First-principles data

InGaZnO4 in P2/m, Li on Zn's site next to Li on Zn's site, an ordered alloy; HSE06 (remark: the host may rearrange around Li_Zn–Li_Zn(0)); net spin magnetic moment m_s at defect charge 0 0 μ_B
wurtzite GaN in P63mc, As on N's site next to Si on Ga's site; HSE06; net spin magnetic moment m_s at defect charge +1 0 μ_B